DFT results

formula; symmetry; theory; result
monoclinic ordered WSe0.5Te1.5; Pm, No. 6; PBE+D3(BJ); unit cell volume (12 atoms) 284.4 Å³
rutile-type ruthenium(IV) oxide; -; SevenNet-l3i5 (machine-learned potential); unit cell volume (Z = 2) 64.81 Å³
CaC2-type lanthanum dicarbide; -; vdW-DF2; unit cell volume (6 atoms) 109.7 Å³
orthorhombic MnFe3B2; Fmm2, No. 42; HISS; "unit cell volume 240.2 Å³; number of formula units Z 4; volume per atom 10.01 Å³"
BaLaTe2; R-3m; LDA; "volume of the conventional unit cell (hexagonal axes) 426.7 Å³; number of formula units Z 3"
ThFe8Al4; I4/mmm; r2SCAN; "unit cell volume 371.5 Å³; number of atoms in the cell 26; volume per atom 14.29 Å³"
hexagonal V2Ru3Zr3Si; P-6, No. 174; r2SCAN; "unit cell volume 148.0 Å³; number of formula units Z 1"
monoclinic FeY2S5; P2_1, No. 4; r2SCAN+rVV10; unit cell volume (16 atoms) 307.7 Å³
ZrTi3Nb2Mn12; P-62m; r2SCAN; "unit-cell volume 531.7 Å³; number of formula units Z 2"
monoclinic Sn3Si3N8; C2, No. 5; PET-MAD-S 1.6+D3(BJ) (machine-learned potential); "unit cell volume 335.4 Å³; number of formula units Z 2"
K2TiSi3O9; P63/m; r2SCAN; "unit-cell volume 395.7 Å³; number of formula units Z 2; volume per atom 13.19 Å³"
orthorhombic InNi2Gd2; Cmmm, No. 65; r2SCAN; "unit cell volume (10 atoms) 207.0 Å³; volume per atom 20.70 Å³"
triclinic TiAlCa2Si2O9F; P1, No. 1; r2SCAN; "unit cell volume 179.4 Å³; number of formula units Z 1"
rhombohedral Ta3Sb2; R-3m, No. 166; r2SCAN+SOC; "cell volume (hexagonal axes) 634.0 Å³; number of atoms in the cell 30"
rhombohedral VTeF; R-3m, No. 166; r2SCAN+rVV10; "volume of the conventional unit cell (hexagonal axes) 337.5 Å³; number of formula units Z 6"
hexagonal Fe3Mn8Nb2Hf5Sc; P-6m2, No. 187; r2SCAN; "unit-cell volume 302.3 Å³; number of atoms in the cell 19"